DFT results

| Compound | Symmetry | Method | Result |
|---|---|---|---|
| SSe₃Sr₄ | No. 166 | r²SCAN+rVV10 | unit cell volume (hexagonal axes) 709.7 Å³; number of atoms in the cell 24; volume per atom 29.57 Å³ |
| Zr2Fe3Si | P63/mmc | r2SCAN meta-GGA | unit cell volume 175.6 Å³; number of formula units Z 2 |
| Cu₄MgO₃ | No. 112 | r2SCAN meta-GGA | unit cell volume 215.5 Å³; number of formula units Z 2 |
| Cd₃PbSSeTe₂ | No. 69 | r2SCAN meta-GGA | conventional cell volume 1699 Å³; number of atoms in the cell 64 |
| SnSiO4 | P-3m1 | optB88-vdW | cell volume (12 atoms) 275.0 Å³ |
| O₈Si₃Zr | No. 12 | DFT (PBE) | cell volume V 220.5 Å³; number of atoms in the cell 24; volume per atom 9.185 Å³ |
| CGaTa₃ | No. 63 | r2SCAN meta-GGA | conventional cell volume (Z = 4) 291.6 Å³; volume per atom 14.58 Å³ |
| Cl₂F₂K₂Zn | No. 139 | r2SCAN meta-GGA | unit cell volume 273.7 Å³; number of atoms in the cell 14 |
| BiFeO3 | P4mm | rev-vdW-DF2 | volume of the unit cell 65.53 Å³; number of atoms in the cell 5 |
| Al₂BGaN₄ | No. 121 | PET-OMAD-S (machine-learned potential) | volume of the conventional unit cell (Z = 2) 149.9 Å³; volume per atom 9.368 Å³ |
| CN₄Si₂ | No. 41 | r2SCAN meta-GGA | unit cell volume 369.3 Å³; number of atoms in the cell 28 |
| N₄TaTiZr₂ | No. 25 | PET-OMat-S (machine-learned potential) | volume of the conventional unit cell 89.37 Å³; number of formula units Z 1 |
| HfMo₆Ta₅ | No. 71 | DFT (PBEsol) | unit cell volume 396.2 Å³; number of formula units Z 2; volume per atom 16.51 Å³ |
| HInO₂ | No. 31 | DFT (PBE) | volume of the conventional unit cell 83.24 Å³; number of atoms in the cell 8 |
| NPtV₃ | No. 47 | HSE06 hybrid DFT | unit cell volume 58.60 Å³; number of atoms in the cell 5 |
| CdGeO₅Pb | No. 15 | r2SCAN meta-GGA | unit cell volume 432.0 Å³; number of atoms in the cell 32 |
| Mn₃O₁₂Y₄Zn | No. 2 | PBE+U | cell volume 230.6 Å³; number of atoms in the cell 20; volume per atom 11.53 Å³ |
| Ga₁₂ReTb₄ | No. 229 | r2SCAN meta-GGA | unit cell volume (34 atoms) 633.8 Å³ |
| AgCa₂ScSe₄ | No. 10 | r2SCAN meta-GGA | cell volume (8 atoms) 191.0 Å³; volume per atom 23.87 Å³ |
| Zn7Ni8CrO16 | C2/m | r²SCAN+U | unit-cell volume (64 atoms) 608.0 Å³; volume per atom 9.500 Å³ |
| Pt₆RuZn | No. 123 | r2SCAN meta-GGA | volume of the conventional unit cell 119.8 Å³; number of formula units Z 1; volume per atom 14.97 Å³ |
| AgTe3 | Im-3m | MACE-MPA-0 (machine-learned potential) | unit cell volume 231.7 Å³; number of formula units Z 2 |
| Bi₅S₄Se | No. 71 | HSE06 hybrid DFT | conventional cell volume 506.3 Å³; number of formula units Z 2 |
| BaCuGe3 | I4mm | TM | volume of the unit cell 203.9 Å³; number of formula units Z 2 |
| TeZn | No. 160 | PET-OMAD-S (machine-learned potential) | cell volume (hexagonal axes) 168.1 Å³; number of formula units Z 3 |
| Bi₄Mg₂Ni₄TiZr | No. 82 | DFT (PBEsol) | conventional cell volume (24 atoms) 461.0 Å³; volume per atom 19.21 Å³ |
| wurtzite SeZn | No. 186 | Stillinger-Weber (force field) | unit cell volume 91.09 Å³; number of atoms in the cell 4 |
| antifluorite K2O | Fm-3m | PET-OMat-S (machine-learned potential) | cell volume V 272.9 Å³; number of atoms in the cell 12; volume per atom 22.74 Å³ |
| GeSi₇Sn₆ | No. 44 | MACE-MPA-0 (machine-learned potential) | volume of the unit cell 740.6 Å³; number of atoms in the cell 28; volume per atom 26.45 Å³ |
| BrCd₂Cl₃ | No. 42 | PBE+D3(BJ) | conventional cell volume 718.2 Å³; number of formula units Z 4 |
| AlFeS₇Sm₃ | No. 173 | DFT (PBE) | cell volume V (Z = 2) 511.7 Å³ |
| MgSbAs | I212121 | SevenNet-0 (machine-learned potential) | cell volume 333.7 Å³; number of formula units Z 4 |